[HSE06 hybrid DFT] LiYPdSi (F-43m): calculated bandgap energy = 0.70 eV
[r2SCAN+rVV10] Cs2Cd2SeS2 (C2/m): m_e* at 10° from a = 0.23 m0, electron effective mass m_e* along the b direction = 0.28 m0, effective electron mass at 10° to the ab-plane normal = 0.41 m0
[r2SCAN with HSE06 band edges] beta-Sr2SiO4 (P21/c), Li on Sr's site, site 4e at 0.31 0.16 0.08, in the growth that favours it most (remark: further charges may be stable): E_form at the VBM (q = +1) = 1.43 eV, E_form at the VBM (q = 0) = 1.42 eV, E_form at the VBM (q = -1) = 2.88 eV
[DFT-LDA] HfZn2Ge (P4/mmm): mean atomic volume = 15.3 Å³ per atom
[vdW-DF] Ta2SnO6 (C2/c): calculated lowest direct band-gap energy E_dir = 2.277 eV
[HSE06 hybrid DFT] AgBi6O4(AsO4)4 (P-1): maximum absolute site-projected moment within Ag spheres = 0.52 Bohr magnetons
[r2SCAN+rVV10] Fe2SBr2 (Pc) (remark: the magnetic order is undecided): maximum atomic magnetic moment μ_max = 3.38 Bohr magnetons, magnetisation μ_0M = 0.00 T
[r2SCAN meta-GGA] Nd12Re5C15 (P-62m): density of states at the Fermi energy = 0.21 per eV per atom
[r2SCAN meta-GGA] Y3ScS6 (P21/m): electron effective mass m_e* along the b direction = 0.49 m0, out-of-plane (⊥ ab) electron effective mass m* = 1.1 m0, m_e*[100] = 2.6 m0
[r2SCAN meta-GGA] BaB2S4 (Cc), at 300 K: median velocity of phonons carrying heat along the best-conducting direction = 2.0 km/s, κ-weighted median phonon lifetime for transport along the most conductive direction = 3.3 ps
[r2SCAN meta-GGA] ThRh2Ge2 (I4/mmm): reflectance at a wavelength of 450 nm = 46 %, reflectance at a wavelength of 550 nm = 44 %, reflectance at a wavelength of 633 nm = 51 %, reflectance at a wavelength of 650 nm = 51 %
[r2SCAN+rVV10] ZnBeTe2 (R3m): electron DOS effective mass = 0.95 m0, N_C (300 K) = 2.3e+19 cm⁻³, energy of the next conduction band above the lowest one = 0.21 eV, effective mass of holes = 0.42 m0, hole DOS effective mass = 1.0 m0, effective density of states in the valence band at 300 K = 2.7e+19 cm⁻³
[r2SCAN meta-GGA] Lu contact on Ge(110): interface energy E_int = -3.81 J/m²
[r2SCAN+rVV10] Nd10Bi5O11 (I4/m): ħω_p,max − ħω_p,min = 1.99 eV
[r2SCAN+rVV10] C20H18FeO (P21): mean Fe Bader volume = 10.2 Å3, mean H Bader volume = 6.3 Å3, mean C Bader volume = 10.9 Å3, mean O Bader volume = 13.0 Å3
[r2SCAN+DMFT at 600 K with a fixed double counting] Ti5AlSb2 (I4/mcm): magnetic-ion share of the DMFT DOS at the gap edge where that share is smaller (0 if gapless or if a wide band sets the gap) = 0.00 %